When germanium replacing zirconium in ZrHfO4 in Cmmm is calculated with HSE06, the PL FWHM (300 K, electron capture, initial charge +1) is 0.75 eV.